DFT results

[r2SCAN+rVV10] C5H4CuN3O [Pnma]: phonon cut-off frequency ν_max = 3193 cm-1, arithmetic mean of the phonon frequencies = 966 cm-1, Debye temperature from the mean phonon frequency = 1854 K, widest phononic band gap = 957 cm-1, zero-point vibrational energy (ZPVE) = 179.7 meV per atom, specific heat at constant volume at 298 K = 0.846 J/(g K)
[r2SCAN] B4MgNb [P6/mmm]: heat of formation = -0.5 eV per atom
[r2SCAN] In3NP2 [C222]: ρ = 5.307 g/cc, average nearest-neighbor distance = 2.332 Å, lattice constant a = 5.613 Å, b-axis length = 16.72 Å, c = 5.606 Å, In-site bond distance averaged over the first neighbor shell = 2.234 Å
[r2SCAN] NiPtSc2 [Amm2]: width of the hyperbolic frequency range = 0.00 eV, absorptive part ε2 of the interband dielectric function averaged from 800 to 2500 nm = 30
[r2SCAN with HSE06 band edges] As2O9Zn4 [P21/c], interstitial H atom (H_i), at the defect's most favorable μ limit: formation energy (charge +1, Fermi level at VBM) = -2.05 eV, formation energy (charge 0, Fermi level at VBM) = 1.71 eV, formation energy (charge -1, Fermi level at VBM) = 5.69 eV
[r2SCAN with HSE06 band edges] PtGa2/AlN (0001) metal-semiconductor junction (remark: this method failed its lab check): electron injection barrier = 2.74 eV, hole injection barrier = 2.86 eV
[r2SCAN+U] szmikite (MnSO4·H2O): bulk-to-shear modulus ratio = 2.23, longitudinal acoustic velocity = 5.10 km/s, transverse wave speed cT = 2.70 km/s, mean sound speed = 3.02 km/s, ΘD = 407 K, κL,min = 1.2 W/mK
[r2SCAN] O9Ta2Te2 [P21/c], small electron polaron: self-trapping energy = 0.43 eV, Ec − Et = 2.08 eV, structural distortion energy ΔE_dist = 1.65 eV, migration barrier = 0.33 eV
[PET-OMat-S (machine-learned potential)] CePdP [P63/mmc]: lowest optical phonon frequency at Γ (imaginary shown as negative) = 58.54 cm-1
[r2SCAN] Mg4PdAu3 [R-3m]: unscreened Drude plasma energy = 7.46 eV, lowest of the three principal unscreened plasma energies = 6.73 eV, lowest plasmon energy = 13.37 eV, −ε′/ε″ (633 nm) = 1.6, solar absorptance of an opaque sample = 17 %, daylight transmittance of a 10 nm film = 27 %
[PBEsol] Rb2Se5V(001) surface [C2], film thickness 9.8 Å (remark: not the ground state): largest on-site spin moment = 0.000 μB
[r2SCAN] Hf5N6Ti(10-1) surface [C2/m], Hf5N6Ti termination above Hf5N6Ti: E_surf = 1.6 J m-2
[PET-OMAD-S (machine-learned potential)] Ge2PbSn [Pmc21], ε_biax = +1.6% in the (001) plane (remark: without LO-TO splitting): highest-frequency Γ mode without LO–TO splitting = 208 cm-1
[r2SCAN+rVV10] Ag2CoGe2Te5 [R-3m]: heat of formation = 0.0 eV per atom
[r2SCAN] Mo2NbW3 [Imma]: heat of formation = -0.1 eV per atom
[r2SCAN+rVV10] AlGa2Te3 [C2/m]: mean on-site force constant Φii of Ga = 126 N/m, mean on-site force constant Φii of Al = 140 N/m, mean on-site force constant Φii of Te = 107 N/m
[r2SCAN] WTaB [I4/mcm], randomly mixed alloy (remark: The cell didn't keep the structure that is given, since the atoms of one kind of site moved 0.20 Å together, so its values are those of a distorted form): mean atomic volume = 13 Å³ per atom
[r2SCAN+rVV10] Li2Se (110)/ZnTe (110): work per unit area to separate the interface into two free surfaces = 0.842 J m-2, shortest film–substrate distance = 2.52 Å, dipole potential step across the interface = -1.06 eV
[r2SCAN] HoHg [Pm-3m], (111) surface, ending in half a plane of Hg over Ho: average surface stress (fxx + fyy)/2 (positive in tension) = 1.4 N/m
[HSE06] IrAgZn4Si2 [P-6m2], on the lattice of IrRhZn4Si2: computed bandgap energy = 0.0 eV
[PBEsol] F4H2K3Lu [C2/m]: θD from the mean sound velocity = 243.4 K
[r2SCAN+rVV10] 1L-Bi2Se3 supported on W (110) (remark: the sheet didn't stay whole): unrelaxed work of separation W_sep = 4.842 J m-2, height of the monolayer above the substrate surface = 1.925 Å, WF of the contact = 4.999 eV, vacuum level (VL) shift due to the added sheet = 0.107 eV
[r2SCAN+U] La3O7Ti2 [Fmmm]: 5d-projected electron count per La site in the occupied bands = 1.2, occupied La 5d band center relative to the Fermi level = -5.84 eV, 4f-projected electron count per La site in the occupied bands = 0.3, occupied La 4f band center relative to the Fermi level = -3.86 eV, 3d-projected electron count per Ti site in the occupied bands = 2.2, occupied Ti 3d band center relative to the Fermi level = -4.47 eV
[r2SCAN+rVV10] Ta (100)/BaAu2O4 (100), coincidence cell 2 (remark: this method failed a lab check: work of separation): work per unit area to separate the interface into two free surfaces = 6.35 J m-2
[r2SCAN+rVV10] C12H14Cl4N2O2U [P-1]: second-order elastic constant C44 = 9.8 GPa, second-order elastic constant C55 = 12.0 GPa, second-order elastic constant C66 = 9.3 GPa, second-order elastic constant C14 = -7.2 GPa, second-order elastic constant C15 = -9.6 GPa, second-order elastic constant C16 = 9.7 GPa
[r2SCAN] Ba2HfOS3 [Immm]: bulk-to-shear modulus ratio = 1.91, longitudinal acoustic velocity = 4.77 km/s, transverse wave speed cT = 2.65 km/s, mean sound speed = 2.95 km/s, ΘD = 303 K, κL,min = 0.67 W/mK
[r2SCAN+U] Li2CoO3 [C2/m]: ρ = 4.20 g/cc, E_hull (compound itself excluded from the hull) = -10 meV per atom
[r2SCAN+rVV10] AsF6NO2 [C2/m]: arsenic electric field gradient (Vzz) = -0.61 ×10²¹ V/m², EFG asymmetry parameter η at the As site = 0.65, As quadrupolar coupling constant CQ (absolute value) = 4.55 MHz, max. NQR freq. (As) = 2.43 MHz, nitrogen electric field gradient (Vzz) = 0.23 ×10²¹ V/m², EFG asymmetry parameter η at the N site = 0.87
[r2SCAN+rVV10] GaHf2Te [Cmcm]: unscreened Drude plasma energy = 3.32 eV, lowest of the three principal unscreened plasma energies = 2.58 eV, lowest plasmon energy = 17.75 eV, solar absorptance of an opaque sample = 53 %, daylight transmittance of a 10 nm film = 35 %, width of the hyperbolic frequency range = 0.00 eV
[r2SCAN+U] Sr3CoNbO7 [Cm]: computed bandgap energy = 0.5 eV
[r2SCAN] Nb2Pt6Rh [C2/m]: R at λ = 450 nm = 63 %, R at λ = 550 nm = 58 %, R at λ = 633 nm = 60 %, R at λ = 650 nm = 61 %
[r2SCAN] CaCd2O6Te [P21/c]: 4d-projected electron count per Cd site in the occupied bands = 9.9, occupied Cd 4d band center relative to the valence band maximum = -6.29 eV, 5s-projected electron count per Te site in the occupied bands = 0.7, occupied Te 5s band center relative to the valence band maximum = -9.02 eV, 5p-projected electron count per Te site in the occupied bands = 1.2, occupied Te 5p band center relative to the valence band maximum = -4.82 eV